DFT results

* Co$_2$Pd$_3$Pt (space group C2/m, #12): r2SCAN with spin–orbit coupling orbital moment μ$_L$ of Pt for b-axis magnetisation 0.125 Bohr magnetons
* La$_3$Mn$_2$N$_6$ (space group I4/mmm, #139): r2SCAN with spin–orbit coupling orbital contribution to the Mn magnetic moment with spins oriented along the c axis -0.010 Bohr magnetons, orbital moment per Mn atom (M ∥ a) -0.008 Bohr magnetons
* AuFe$_3$O (space group Cmcm, #63): r2SCAN with spin–orbit coupling orbital contribution to the Au magnetic moment with spins oriented along the c axis 0.033 Bohr magnetons, orbital moment μ$_L$ of Au for b-axis magnetisation 0.033 Bohr magnetons
* CoTi$_2$ (space group Fd$\bar{3}$m, #227): r2SCAN with spin–orbit coupling orbital moment per Co atom (M ∥ a) 0.029 Bohr magnetons
* Ge$_2$LaMnNi (space group I$\bar{4}$m2, #119): r2SCAN with spin–orbit coupling orbital contribution to the Ni magnetic moment with spins oriented along the c axis 0.023 Bohr magnetons, orbital moment per Ni atom (M ∥ a) 0.023 Bohr magnetons
* Sc12Fe6Zn (space group Im-3): r2SCAN with spin–orbit coupling orbital moment per Fe atom (M ∥ a) 0.037 Bohr magnetons
* AuFeSn$_2$ (space group P$\bar{3}$m1, #164): r2SCAN with spin–orbit coupling orbital moment per Fe atom (M ∥ a) 0.060 Bohr magnetons, orbital moment per Au atom (M ∥ a) 0.011 Bohr magnetons
* YCo3Ni2 (space group P6/mmm): r2SCAN with spin–orbit coupling orbital contribution to the Co magnetic moment with spins oriented along the c axis 0.104 Bohr magnetons, orbital contribution to the Ni magnetic moment with spins oriented along the c axis 0.047 Bohr magnetons, orbital moment per Co atom (M ∥ a) 0.084 Bohr magnetons, orbital moment per Ni atom (M ∥ a) 0.056 Bohr magnetons